First-principles data

Task: estimate the r2SCAN+rVV10 result for tetragonal Mg$_{2}$SnSe$_{4}$ (I$\bar{4}$).
Answer: cell volume 385.0 Å³ and number of formula units Z 2